First-principles data

crystal	symmetry	method	E_hull [meV/atom]	cohesive energy Ec [eV/atom]	mass per unit volume [g cm⁻³]	energy of formation including the spin-orbit interaction [eV/atom]
NaGdHgF6	P3	r²SCAN	0.0	4.38	7.22	-3.172
CsLi2ScI6	R-3	r²SCAN+rVV10	41	3.16	3.78	-1.446
RbBa3TaO6	R-3c	r²SCAN	0.0	5.79	6.53	-2.891
PbMg(SO4)2	C2/m	r²SCAN	0.0	4.62	4.41	-1.824